Within PBE, ZnP2O6 (space group #15) is found to have a volume of the unit cell (36 atoms) of 433.0 Å³.
CuGa2PS2 (space group #119) was studied in HSE06, where its volume of the unit cell (Z = 2) equals 233.5 Å³.
Within PBEsol, CsRbTeSe (space group P3m1) is found to have a volume of the unit cell of 171.9 Å³ and a number of atoms in the cell of 4.
MgCd5Te6 (space group #21) was studied in PBEsol+D3(BJ), where its volume of the unit cell (Z = 2) equals 801.0 Å³ and its volume per atom equals 33.37 Å³.